Computed values

CsRb2YF6 (C2/m) | hybrid DFT (HSE06) | calculated band gap: 7.99 eV